First-principles data

compound & symmetry & theory & remark & result \\
\hline
Zn₄RbSbO₇ & P6₃mc & r²SCAN & - & unit cell volume 327.1 Å³; number of formula units Z 2 \\
Ni₅Mn & Cmmm & HISS & doubtful & unit cell volume (Z = 2) 151.1 Å³ \\